Calculated properties

| Formula | Symmetry | Method | Result |
|---|---|---|---|
| NbSe5 (niobium selenide) | Cmcm | DFT (r2SCAN) | volume of the conventional unit cell 629.5 Å³; number of atoms in the cell 24 |
| CaMg2Bi2 intermetallic | P-3m1 | DFT (LDA) | volume of the conventional unit cell 141.8 Å³; number of formula units Z 1 |
| GaB3N2P2 | Pmm2 | PBEsol+D3(BJ) | volume of the conventional unit cell 98.97 Å³; number of formula units Z 1 |
| LiAg2Si (lithium silver silicide) | Fm-3m | PET-OMAD-S (machine-learned potential) | unit-cell volume (16 atoms) 234.5 Å³ |
| In | I4/mmm | DFT (r2SCAN) | unit cell volume (2 atoms) 53.31 Å³ |
| MgYAu2 | P63/mmc | DFT (PBEsol) | volume of the unit cell (8 atoms) 164.7 Å³; volume per atom 20.58 Å³ |
| Ga3InN4 | P-43m | GFN1-xTB (tight binding) | conventional cell volume 110.4 Å³; number of atoms in the cell 8 |
| CaSiC | Cmcm | r²SCAN+rVV10 | cell volume 183.6 Å³; number of formula units Z 4 |